Computed values

r2SCAN run on Ir₃InB in Pm3̄m, (111) slab finished: surface energy = 1.81 J/m²
HSE06 run on GdVO₂(SeO₃)₂ in P2₁/m finished: calculated band gap = 2.75 eV
LDA run on Ge₃Cl₄Br₂ in P3̄m1 finished: mean electron effective mass = 0.50 electron masses
r2SCAN run on Y2RhAgGa4 in Amm2 finished: interband ε2 (0.5 eV) = 43, interband ε2 (0.75 eV) = 30, interband ε2 (1 eV) = 31, interband ε2 (1.25 eV) = 28, interband ε2 (1.5 eV) = 23, interband ε2 (2 eV) = 19
HSE06 run on LiMnInBr₄ in P2₁/m finished: calculated band gap = 4.06 eV
r²SCAN+rVV10 with HSE06 band edges run on Pa3̄ SrN₂O₆(110) on P31c Si₃N₄(101̄0) finished: valence offset (film less substrate) = -2.08 eV, conduction offset (film less substrate) = -2.44 eV
r2SCAN run on NiAgIn₄ in P4/mmm, P = 3 GPa finished: density of states within about 0.2 eV of the Fermi level = 0.344 states/eV per atom
r²SCAN+rVV10 run on P3̄1m Ta₂N(112̄1̄)/P3̄m1 Ta₂C(011̄1) interface finished: work of separation = 5.62 J/m², shortest distance across = 2.15 Å, contact potential = -0.22 eV
r2SCAN run on YScPdPt in Amm2 finished: field gradient Vzz (Pd) = -11.9 ×10²¹ V/m², field gradient's asymmetry (Pd) = 0.58, quadrupole coupling size (Pd) = 190 MHz, highest NQR line (Pd) = 53.8 MHz
r2SCAN run on Sc₅NiPt₄ in P4/mmm finished: plasma frequency = 6.63 eV, rms Fermi velocity = 7.17 ×10⁵ m/s, resistivity times mean free path = 8.33 ×10⁻¹⁶ Ω m², lowest plasma frequency = 6.29 eV, highest plasma frequency = 6.80 eV, resistivity times mean free path along best axis = 7.96 ×10⁻¹⁶ Ω m²
r²SCAN+rVV10 run on Y3CuSiS7 in P63, Sb substituting for S (site 2 of 3), 1 in 14 (remark: doubtful: it includes the strain energy of another functional's geometry) finished: substitution energy = 4.05 eV
r²SCAN+U run on double perovskite CaMnTi₂O₆ in P4₂mc, at T = 300 K finished: cubic forces at classical thermal displacements percent of harmonic = 14, four phonon percent of heat carrying phonons scattering = 8, tunnelling percent of conductivity = 34
HSE06 run on cubic double perovskite caesium silver antimony iodide finished: calculated band gap = 0.85 eV
r2SCAN run on LaFeSn₂ in P1̄ finished: states at Fermi level with spin-orbit coupling = 0.38 per eV per atom
HSE06 + spin-orbit coupling run on C₈H₅N₄NaO₄ in P1̄, positive charge carriers (holes) (remark: The holes are so heavy that they may hop rather than move in bands, which the calculation assumes) finished: highest power factor over relaxation time (600 K) = 4.5 ×10¹⁰ W/(m K² s), highest power factor over relaxation time (900 K) = 3.9 ×10¹⁰ W/(m K² s)
r2SCAN run on Pd₃Cu₇ in C2/m, uniaxial ε_[001] = +2.4%, ε⊥ = 0 finished: mean distance to the nearest neighbour = 2.565 Å, shortest distance from Cu to its first shell of neighbours = 2.549 Å, longest distance from Cu to its first shell of neighbours = 2.719 Å